{"formula": "Sr3Ga3Ge2NbO14", "sg": "P321, No. 150", "xc": "r2SCAN", "centroid of the Sr-projected phonon DOS [1/cm]": 132, "centroid of the Ga-projected phonon DOS [1/cm]": 245, "centroid of the Ge-projected phonon DOS [1/cm]": 300, "centroid of the Nb-projected phonon DOS [1/cm]": 243, "centroid of the O-projected phonon DOS [1/cm]": 450}
{"formula": "Sr2MnAs2", "sg": "Ibam, No. 72", "xc": "r²SCAN+rVV10", "centroid of the Sr-projected phonon DOS [1/cm]": 109, "centroid of the Mn-projected phonon DOS [1/cm]": 176, "centroid of the As-projected phonon DOS [1/cm]": 138}
{"formula": "Cs2AsOF5", "sg": "I4mm, No. 107", "xc": "r2SCAN", "centroid of the Cs-projected phonon DOS [1/cm]": 60, "centroid of the As-projected phonon DOS [1/cm]": 322, "centroid of the O-projected phonon DOS [1/cm]": 445, "centroid of the F-projected phonon DOS [1/cm]": 311}
{"formula": "SmMoO4Cl", "sg": "C2/m, No. 12", "xc": "r2SCAN", "centroid of the Sm-projected phonon DOS [1/cm]": 130, "centroid of the Mo-projected phonon DOS [1/cm]": 304, "centroid of the O-projected phonon DOS [1/cm]": 427, "centroid of the Cl-projected phonon DOS [1/cm]": 159}